{"formula": "magnesium mercury bromide Mg3HgBr8", "sg": "R-3m", "xc": "r²SCAN+rVV10", "theoretical electronic band gap of a single layer [eV]": 2.54, "theoretical minimum vertical band gap of the free-standing layer [eV]": 2.60, "theoretical monolayer band gap with spin-orbit coupling [eV]": 2.52}
{"formula": "iron platinum bromide FePtBr6", "sg": "C2/c", "xc": "DFT-HSE06", "theoretical electronic band gap of a single layer [eV]": 2.13}
{"formula": "Tl2Co3F8", "sg": "C2/m", "xc": "DFT-HSE06", "theoretical electronic band gap of a single layer [eV]": 4.81}
{"formula": "Ti2TeS6", "sg": "C2/m", "xc": "DFT-HSE06", "theoretical electronic band gap of a single layer [eV]": 0.94}